DFT results

Compound  Space group  System  Functional  Remark  Result
Rh<sub>2</sub>P(100) deposited on CaO(100)  -  -  r2SCAN+rVV10  this method failed a lab check: work of separation  work of separation 1.30 J/m^2
InSbSe3  Cmc21  -  HSE06 + spin-orbit coupling  -  σ<sub>cc</sub>/τ at zero doping and T = 300 K 1.3e-05 ×10¹⁸ per Ω m s; σ<sub>cc</sub>/τ at zero doping and T = 600 K 0.012 ×10¹⁸ per Ω m s; σ<sub>cc</sub>/τ at zero doping and T = 900 K 0.15 ×10¹⁸ per Ω m s
AgAu<sub>5</sub>Zn<sub>6</sub>  Immm  -  DFT (r2SCAN)  -  spectral position of the reflectivity minimum 430 nm; minimum reflectance of the dip 65 %
wurtzite AlSb  P6<sub>3</sub>mc  point defect Sb<sub>Al</sub>  r2SCAN+rVV10 with HSE06 band edges  further charges may be stable  unpaired-electron count n<sub>unp</sub> at a net charge of +2 0.00; unpaired-electron count n<sub>unp</sub> at a net charge of +1 1; unpaired-electron count n<sub>unp</sub> at a net charge of 0 0.00; unpaired-electron count n<sub>unp</sub> at a net charge of -2 0.00